DFT results

compound; symmetry; method; result
CuCo; #166; PBEsol; "conventional cell volume (hexagonal axes) 65.09 Å³; number of formula units Z 3; volume per atom 10.85 Å³"
SrAg3Mn4O12; #204; r2SCAN+U; conventional cell volume (Z = 2) 425.2 Å³
In4P3As; R3m; GFN1-xTB (tight binding); "conventional cell volume (hexagonal axes) 646.2 Å³; number of formula units Z 3"
BaCu2TiS3Se; #1; r2SCAN; "conventional cell volume 187.9 Å³; number of atoms in the cell 8"
SrS; F-43m; r2SCANh; "conventional cell volume 295.0 Å³; number of formula units Z 4"
Sr3Ga2O6; #167; MACE-MPA-0 (machine-learned potential); "conventional cell volume (hexagonal axes) 1054 Å³; number of atoms in the cell 66; volume per atom 15.97 Å³"
C7Si5; #156; GFN1-xTB (tight binding); conventional cell volume (12 atoms) 125.4 Å³
C15H17NO2S; P21; r2SCAN+rVV10; "conventional cell volume 655.2 Å³; number of atoms in the cell 72; volume per atom 9.100 Å³"